Simulation summary

crystal & symmetry & method & result \\
\hline
Al2CoTi & P4/mmm & mBEEF & unit cell volume 54.04 Å³; number of formula units Z 1 \\
Zn2CdTe3 & C2221 & DFT-r2SCAN & unit cell volume (24 atoms) 735.3 Å³; volume per atom 30.64 Å³ \\
MoV2Mg & Fm-3m & DFT-r2SCAN & conventional cell volume (16 atoms) 249.4 Å³ \\
SnPtY & P-62m & DFT-r2SCAN & unit cell volume 194.8 Å³; number of atoms in the cell 9 \\